Computed values

Cd2Hg2SeTe3 [Cm, No. 8] by PBE -> conventional cell volume (16 atoms) 559.5 Å³, volume per atom 34.97 Å³
indium metal [Fm-3m, No. 225] by PBE -> conventional cell volume (4 atoms) 108.1 Å³, volume per atom 27.04 Å³
BeGaBO4 [I-4, No. 82] by r2SCAN -> conventional cell volume 119.8 Å³, number of atoms in the cell 14
beta-gallium sesquioxide by PET-OMat-S (machine-learned potential) -> conventional cell volume 220.0 Å³, number of atoms in the cell 20, volume per atom 11.00 Å³
Ge7C [Pmm2, No. 25] by PBEsol -> conventional cell volume (8 atoms) 157.1 Å³
GaAl3PAs3 [R3m, No. 160] by r2SCAN -> conventional cell volume (hexagonal axes) 533.5 Å³, number of formula units Z 3
vanadium monoboride [Pnma, No. 62] by MACE-MPA-0 (machine-learned potential) -> conventional cell volume (8 atoms) 72.90 Å³, volume per atom 9.112 Å³
TaVCr2W2Mo2 [P-4m2] by MACE-MPA-0 (machine-learned potential) -> conventional cell volume 118.3 Å³, number of formula units Z 1
CsCdI2Br [Pmmm] by LDA -> conventional cell volume 181.9 Å³, number of atoms in the cell 5, volume per atom 36.38 Å³
TiCrPd14 [P4/mmm, No. 123] by r2SCAN -> conventional cell volume 237.4 Å³, number of formula units Z 1
Rh2CdIn [P4/mmm] by HSE06 -> conventional cell volume 65.08 Å³, number of formula units Z 1
Sc2FeCo3 [R-3m] by r2SCAN -> conventional cell volume (hexagonal axes) 250.2 Å³, number of atoms in the cell 18
rhombohedral germanium(II) selenide [R3m, No. 160] by optB88-vdW -> conventional cell volume (hexagonal axes) 149.0 Å³, number of atoms in the cell 6
YScGaN3 [P3m1, No. 156] by r2SCAN -> conventional cell volume 70.83 Å³, number of formula units Z 1, volume per atom 11.80 Å³
Sn2PbO4 [P4_2/mbc, No. 135] by MACE-MPA-0 (machine-learned potential) -> conventional cell volume (Z = 4) 523.8 Å³
OsSi4Sb4 [P1, No. 1] by vdW-DF2 -> conventional cell volume 232.4 Å³, number of formula units Z 1
TaPd [P4/nmm] by EAM (force field) (remark: doubtful: it relaxed to a cell whose proportions differ from the given one's by over 8%) -> conventional cell volume (Z = 2) 68.57 Å³
SrNiRuGe2 [F222] by SOGGA -> conventional cell volume (Z = 4) 355.4 Å³
CrPt4 [I4/m, No. 87] by HSEsol (remark: not the ground state) -> conventional cell volume (10 atoms) 147.5 Å³
SbBPAs [R3m, No. 160] by r2SCAN -> conventional cell volume (hexagonal axes) 262.5 Å³, number of formula units Z 3
Li4TaIr3O8 [R-3m, No. 166] by PBEsol -> conventional cell volume (hexagonal axes, Z = 3) 471.6 Å³
zinc tin trioxide [Cm, No. 8] by PBE -> conventional cell volume 263.9 Å³, number of formula units Z 4
Y2Rh2In3 [C2/m, No. 12] by r2SCAN -> conventional cell volume (14 atoms) 301.8 Å³, volume per atom 21.56 Å³
In2Al2P3Sb [Cm, No. 8] by PBEsol -> conventional cell volume 395.6 Å³, number of atoms in the cell 16
PbFe2I6 [C2/m] by optB88-vdW -> conventional cell volume 644.2 Å³, number of atoms in the cell 18, volume per atom 35.79 Å³
HgCdSe2 [Cm] by Stillinger-Weber (force field) -> conventional cell volume 446.6 Å³, number of atoms in the cell 16
SrLaZnSbO6 [P2_1, No. 4] by r2SCAN -> conventional cell volume 256.4 Å³, number of formula units Z 2
La2ScPt4Ge3 [P-4m2, No. 115] by r2SCAN -> conventional cell volume (10 atoms) 201.0 Å³
Cd5S3SeTe [R3m] by PBEsol -> conventional cell volume (hexagonal axes) 813.0 Å³, number of formula units Z 3
palmierite-type lead(II) orthovanadate by r2SCAN -> conventional cell volume (hexagonal axes) 566.3 Å³, number of atoms in the cell 39
LaAuO2 [R-3m, No. 166] by r2SCAN -> conventional cell volume (hexagonal axes, Z = 3) 232.6 Å³
Ag16Hg7TiSn8Se8S24 [Cm, No. 8] by r²SCAN+rVV10 -> conventional cell volume 3196 Å³, number of formula units Z 2